[PBEsol+D3] SnO in Pmn21, no. 31 (remark: doubtful: it relaxed to a cell whose proportions differ from the given one's by over 8%): unit-cell volume = 68.14 Å³, number of atoms in the cell = 4, volume per atom = 17.03 Å³
[r2SCAN] TiNbO4 in I-4m2, no. 119: cell volume = 148.8 Å³, number of formula units Z = 2, volume per atom = 12.40 Å³